DFT results

MoWSe4 (molybdenum tungsten selenide) in P-6m2 by DFT-LDA -> unit cell volume (6 atoms) 117.2 Å³
InGaAlSb3 in P3m1 by DFT (PBEsol) -> unit cell volume (12 atoms) 368.0 Å³
ZrGeSi2O8 in Cmm2 by DFT (PBEsol) -> unit cell volume (Z = 2) 226.4 Å³, volume per atom 9.435 Å³
Fe-Ni compound FeNi4 in Immm by SOGGA -> unit cell volume (10 atoms) 104.5 Å³, volume per atom 10.45 Å³
Ti-V-W compound Ti2V2W3 in R-3m by r2SCAN meta-GGA -> unit cell volume (hexagonal axes) 323.6 Å³, number of atoms in the cell 21
C14H26CoO20S2 in P-1 by r2SCAN+U+rVV10 -> unit cell volume (63 atoms) 569.5 Å³, volume per atom 9.040 Å³
AuAgSn2 in Pmma by PET-OMat-S (machine-learned potential) -> unit cell volume (8 atoms) 192.4 Å³
β-bismuth(III) arsenate by DFT-LDA -> unit cell volume (Z = 4) 300.3 Å³, volume per atom 12.51 Å³